First-principles data

formula	space group	theory	remark	result
SrSn(PO4)2	C2/m	r2SCAN shifted to the HSE06 gap	-	direct optical absorption onset E_onset at 1 μm⁻¹ 6.59 eV; computed energy difference ΔE (absorption onset minus band gap) 0.83 eV; direct optical absorption onset E_onset at 10 μm⁻¹ 7.07 eV; coefficient of direct absorption for 589 nm light 0.00 per μm; maximum theoretical PV efficiency for a 0.5-micrometer-thick absorber (direct absorption only) 0.0 %
rubidium sodium neptunium bromide (RbNaNp2Br8)	P-1	r2SCAN+rVV10 shifted to the HSE06 gap	-	direct optical absorption onset E_onset at 1 μm⁻¹ 3.33 eV; computed energy difference ΔE (absorption onset minus band gap) 0.11 eV; coefficient of direct absorption for 589 nm light 0.00 per μm; maximum theoretical PV efficiency for a 0.5-micrometer-thick absorber (direct absorption only) 1.9 %
C9H15NO8	P21	r2SCAN+rVV10 shifted to the HSE06 gap	-	direct optical absorption onset E_onset at 1 μm⁻¹ 4.33 eV; computed energy difference ΔE (absorption onset minus band gap) 0.00 eV; direct optical absorption onset E_onset at 10 μm⁻¹ 4.35 eV; coefficient of direct absorption for 589 nm light 0.00 per μm; maximum theoretical PV efficiency for a 0.5-micrometer-thick absorber (direct absorption only) 0.0 %
CsZnCmS3	Cmcm	r2SCAN+rVV10 shifted to the HSE06 gap	-	direct optical absorption onset E_onset at 1 μm⁻¹ 3.73 eV; computed energy difference ΔE (absorption onset minus band gap) 0.17 eV; direct optical absorption onset E_onset at 10 μm⁻¹ 3.92 eV; coefficient of direct absorption for 589 nm light 0.00 per μm; maximum theoretical PV efficiency for a 0.5-micrometer-thick absorber (direct absorption only) 0.5 %
magnesium cadmium bromide (MgCdBr4)	R-3m	r2SCAN+rVV10 shifted to the HSE06 gap	-	direct optical absorption onset E_onset at 1 μm⁻¹ 4.71 eV; computed energy difference ΔE (absorption onset minus band gap) 0.20 eV; direct optical absorption onset E_onset at 10 μm⁻¹ 5.18 eV; coefficient of direct absorption for 589 nm light 0.00 per μm; maximum theoretical PV efficiency for a 0.5-micrometer-thick absorber (direct absorption only) 0.0 %
RbAgC2	P4/mmm	r2SCAN shifted to the HSE06 gap	-	direct optical absorption onset E_onset at 1 μm⁻¹ 3.76 eV; computed energy difference ΔE (absorption onset minus band gap) 0.15 eV; direct optical absorption onset E_onset at 10 μm⁻¹ 3.91 eV; coefficient of direct absorption for 589 nm light 0.00 per μm; maximum theoretical PV efficiency for a 0.5-micrometer-thick absorber (direct absorption only) 0.3 %
C24H26Cd2N4O10	P-1	r2SCAN+rVV10 shifted to the HSE06 gap	-	direct optical absorption onset E_onset at 1 μm⁻¹ 4.60 eV; computed energy difference ΔE (absorption onset minus band gap) 0.03 eV; direct optical absorption onset E_onset at 10 μm⁻¹ 4.68 eV; coefficient of direct absorption for 589 nm light 0.00 per μm; maximum theoretical PV efficiency for a 0.5-micrometer-thick absorber (direct absorption only) 0.0 %
BaCl2	P-62m	r2SCAN+rVV10 shifted to the HSE06 gap	-	direct optical absorption onset E_onset at 1 μm⁻¹ 6.63 eV; computed energy difference ΔE (absorption onset minus band gap) 0.79 eV; direct optical absorption onset E_onset at 10 μm⁻¹ 7.34 eV; coefficient of direct absorption for 589 nm light 0.00 per μm; maximum theoretical PV efficiency for a 0.5-micrometer-thick absorber (direct absorption only) 0.0 %
radium yttrium oxide (Ra3Y4O9)	R32	r2SCAN shifted to the HSE06 gap	-	direct optical absorption onset E_onset at 1 μm⁻¹ 4.58 eV; computed energy difference ΔE (absorption onset minus band gap) 0.20 eV; direct optical absorption onset E_onset at 10 μm⁻¹ 5.10 eV; coefficient of direct absorption for 589 nm light 0.00 per μm; maximum theoretical PV efficiency for a 0.5-micrometer-thick absorber (direct absorption only) 0.0 %
potassium dysprosium oxide (KDyO2)	R-3m	r2SCAN shifted to the HSE06 gap	4f levels left out	direct optical absorption onset E_onset at 1 μm⁻¹ 5.66 eV; computed energy difference ΔE (absorption onset minus band gap) 0.13 eV; direct optical absorption onset E_onset at 10 μm⁻¹ 5.76 eV; coefficient of direct absorption for 589 nm light 0.00 per μm; maximum theoretical PV efficiency for a 0.5-micrometer-thick absorber (direct absorption only) 0.0 %
LaH2At	Pmmn	r2SCAN shifted to the HSE06 gap	-	direct optical absorption onset E_onset at 1 μm⁻¹ 3.06 eV; computed energy difference ΔE (absorption onset minus band gap) 0.28 eV; direct optical absorption onset E_onset at 10 μm⁻¹ 3.25 eV; coefficient of direct absorption for 589 nm light 0.00 per μm; maximum theoretical PV efficiency for a 0.5-micrometer-thick absorber (direct absorption only) 3.5 %
BiSiF7	P21	r2SCAN shifted to the HSE06 gap	-	direct optical absorption onset E_onset at 1 μm⁻¹ 7.61 eV; computed energy difference ΔE (absorption onset minus band gap) 0.51 eV; direct optical absorption onset E_onset at 10 μm⁻¹ 7.65 eV; coefficient of direct absorption for 589 nm light 0.00 per μm; maximum theoretical PV efficiency for a 0.5-micrometer-thick absorber (direct absorption only) 0.0 %
Rb2HfI5Br	I4mm	r2SCAN+rVV10 shifted to the HSE06 gap	-	direct optical absorption onset E_onset at 1 μm⁻¹ 3.07 eV; computed energy difference ΔE (absorption onset minus band gap) 0.15 eV; direct optical absorption onset E_onset at 10 μm⁻¹ 3.42 eV; coefficient of direct absorption for 589 nm light 0.00 per μm; maximum theoretical PV efficiency for a 0.5-micrometer-thick absorber (direct absorption only) 3.8 %
magnesium zinc iron oxide (Mg6ZnFeO8)	Cmmm	r2SCAN+U shifted to the HSE06 gap	-	direct optical absorption onset E_onset at 1 μm⁻¹ 4.58 eV; computed energy difference ΔE (absorption onset minus band gap) 1.62 eV; direct optical absorption onset E_onset at 10 μm⁻¹ 5.51 eV; coefficient of direct absorption for 589 nm light 0.00 per μm; maximum theoretical PV efficiency for a 0.5-micrometer-thick absorber (direct absorption only) 0.1 %
Ag3B5O9	P212121	r2SCAN shifted to the HSE06 gap	-	direct optical absorption onset E_onset at 1 μm⁻¹ 3.70 eV; computed energy difference ΔE (absorption onset minus band gap) 0.45 eV; direct optical absorption onset E_onset at 10 μm⁻¹ 4.44 eV; coefficient of direct absorption for 589 nm light 0.00 per μm; maximum theoretical PV efficiency for a 0.5-micrometer-thick absorber (direct absorption only) 0.9 %
lead manganese bromide (Pb2MnBr6)	C2/m	r2SCAN+U+rVV10 shifted to the HSE06 gap	-	direct optical absorption onset E_onset at 1 μm⁻¹ 3.91 eV; computed energy difference ΔE (absorption onset minus band gap) 0.22 eV; direct optical absorption onset E_onset at 10 μm⁻¹ 4.30 eV; coefficient of direct absorption for 589 nm light 0.00 per μm; maximum theoretical PV efficiency for a 0.5-micrometer-thick absorber (direct absorption only) 0.1 %
Ba3HfTa4O15	Pc	r2SCAN shifted to the HSE06 gap	-	direct optical absorption onset E_onset at 1 μm⁻¹ 4.73 eV; computed energy difference ΔE (absorption onset minus band gap) 0.86 eV; direct optical absorption onset E_onset at 10 μm⁻¹ 5.09 eV; coefficient of direct absorption for 589 nm light 0.00 per μm; maximum theoretical PV efficiency for a 0.5-micrometer-thick absorber (direct absorption only) 0.0 %
copper hafnium bromide (Cu2HfBr6)	R-3	r2SCAN+rVV10 shifted to the HSE06 gap	-	direct optical absorption onset E_onset at 1 μm⁻¹ 3.25 eV; computed energy difference ΔE (absorption onset minus band gap) 0.36 eV; direct optical absorption onset E_onset at 10 μm⁻¹ 3.39 eV; coefficient of direct absorption for 589 nm light 0.00 per μm; maximum theoretical PV efficiency for a 0.5-micrometer-thick absorber (direct absorption only) 2.2 %
C3H10HgI3N	P21/c	r2SCAN+rVV10 shifted to the HSE06 gap	-	direct optical absorption onset E_onset at 1 μm⁻¹ 3.13 eV; computed energy difference ΔE (absorption onset minus band gap) 0.01 eV; direct optical absorption onset E_onset at 10 μm⁻¹ 3.32 eV; coefficient of direct absorption for 589 nm light 0.00 per μm; maximum theoretical PV efficiency for a 0.5-micrometer-thick absorber (direct absorption only) 3.2 %
BaCaAs2O7	P-1	r2SCAN shifted to the HSE06 gap	-	direct optical absorption onset E_onset at 1 μm⁻¹ 6.16 eV; computed energy difference ΔE (absorption onset minus band gap) 0.39 eV; direct optical absorption onset E_onset at 10 μm⁻¹ 6.67 eV; coefficient of direct absorption for 589 nm light 0.00 per μm; maximum theoretical PV efficiency for a 0.5-micrometer-thick absorber (direct absorption only) 0.0 %
potassium indium tin bromide (K3In3SnBr8)	R-3m	r2SCAN+rVV10 shifted to the HSE06 gap	-	direct optical absorption onset E_onset at 1 μm⁻¹ 3.57 eV; computed energy difference ΔE (absorption onset minus band gap) 0.30 eV; direct optical absorption onset E_onset at 10 μm⁻¹ 4.03 eV; coefficient of direct absorption for 589 nm light 0.00 per μm; maximum theoretical PV efficiency for a 0.5-micrometer-thick absorber (direct absorption only) 0.9 %
rubidium nickel chromium fluoride (RbNiCrF6)	P312	r2SCAN+U shifted to the HSE06 gap	-	direct optical absorption onset E_onset at 1 μm⁻¹ 5.81 eV; computed energy difference ΔE (absorption onset minus band gap) 0.06 eV; direct optical absorption onset E_onset at 10 μm⁻¹ 8.38 eV; coefficient of direct absorption for 589 nm light 0.00 per μm; maximum theoretical PV efficiency for a 0.5-micrometer-thick absorber (direct absorption only) 0.0 %
C12H18MnO14S2	P-1	r2SCAN+U+rVV10 shifted to the HSE06 gap	-	direct optical absorption onset E_onset at 1 μm⁻¹ 4.18 eV; computed energy difference ΔE (absorption onset minus band gap) 1.16 eV; direct optical absorption onset E_onset at 10 μm⁻¹ 4.45 eV; coefficient of direct absorption for 589 nm light 0.00 per μm; maximum theoretical PV efficiency for a 0.5-micrometer-thick absorber (direct absorption only) 0.7 %
BaGa2(P2O7)2	P-1	r2SCAN shifted to the HSE06 gap	-	direct optical absorption onset E_onset at 1 μm⁻¹ 7.67 eV; computed energy difference ΔE (absorption onset minus band gap) 0.72 eV; direct optical absorption onset E_onset at 10 μm⁻¹ 8.41 eV; coefficient of direct absorption for 589 nm light 0.00 per μm; maximum theoretical PV efficiency for a 0.5-micrometer-thick absorber (direct absorption only) 0.0 %